DFT results

At the DFT-HSE06 level, TaNbO$_4$ (C2/m, monoclinic) shows a unit-cell volume of 323.3 Å³ and a number of formula units Z of 4.
At the DFT-r2SCAN level, Ti$_3$Cu$_4$Al$_2$ (P$\bar{3}$m1, trigonal) shows a unit-cell volume of 125.2 Å³, a number of formula units Z of 1 and a volume per atom of 13.91 Å³.
According to DFT-r2SCAN, Na$_6$Li$_2$MnO$_6$ (R$\bar{3}$, rhombohedral) has a unit-cell volume (hexagonal axes, 45 atoms) of 501.8 Å³ and a volume per atom of 11.15 Å³.
At the rVV10 level, C6H2B2Cl2Se4 (P-1) shows a unit-cell volume (16 atoms) of 299.7 Å³.
According to DFT-HSE06, CaInVF6 (P312) has a unit-cell volume of 165.1 Å³ and a number of atoms in the cell of 9.
According to DFT-PBEsol, SbNbSe$_4$ (Cmmm, orthorhombic) has a unit-cell volume (Z = 2) of 314.6 Å³.
At the DFT-r2SCAN level, Re4OsC (P-3m1) shows a unit-cell volume of 156.1 Å³ and a number of atoms in the cell of 12.
According to MACE-MPA-0 (machine-learned potential), Ta$_2$WAl$_9$ (Fmmm, orthorhombic) has a unit-cell volume of 718.0 Å³ and a number of atoms in the cell of 48.
At the DFT-PBE level, rock-salt NbC (Fm-3m) shows a unit-cell volume of 90.04 Å³ and a number of formula units Z of 4.
According to DFT-r2SCAN, MnHf$_3$N$_3$ (P4/nmm, tetragonal) has a unit-cell volume of 167.4 Å³, a number of formula units Z of 2 and a volume per atom of 11.96 Å³.
According to DFT (LDA), YAgO2 (P63/mmc) has a unit-cell volume of 125.5 Å³, a number of formula units Z of 2 and a volume per atom of 15.69 Å³.
At the DFT-PBEsol level, HfZr$_2$TiN$_4$ (Pmm2, orthorhombic) shows a unit-cell volume of 88.86 Å³, a number of atoms in the cell of 8 and a volume per atom of 11.11 Å³.
According to DFT-PBEsol, TiSbTe (Immm, orthorhombic) has a unit-cell volume (12 atoms) of 268.7 Å³ and a volume per atom of 22.39 Å³.
At the DFT-r2SCAN level, Hf2Ti2C3 (C2/m) shows a unit-cell volume (14 atoms) of 182.3 Å³.
At the DFT-PBEsol level, Cu$_3$SbSe$_3$ (Pnma, orthorhombic) shows a unit-cell volume (28 atoms) of 558.0 Å³.
According to DFT-r2SCAN, Ta$_2$Si (I4/mcm, tetragonal) has a unit-cell volume (12 atoms) of 192.1 Å³ and a volume per atom of 16.01 Å³.